First-principles data

PBEsol run on cubic Ca6TiO8 in No. 225, temperature: 300 finished: lattice thermal conductivity along the most conductive direction at room temperature from the Boltzmann transport equation with PBEsol = 7.13 W/m·K, average lattice thermal conductivity of the isotopically pure crystal at room temperature (BTE, PBEsol) = 7.19 W/m·K, proportion of heat-carrying phonon scattering caused by 4-phonon interactions at room temperature (Peierls-Boltzmann equation, DFT-PBEsol) = 4.4 %, phonon mean free path at 50% cumulative lattice thermal conductivity at room temperature (BTE, PBEsol) = 54.7 nm, a-axis lattice thermal conductivity at room temperature (BTE, PBEsol) = 7.13 W/m·K, PBEsol phonon thermal conductivity in the b direction at room temperature from Boltzmann transport theory = 7.13 W/m·K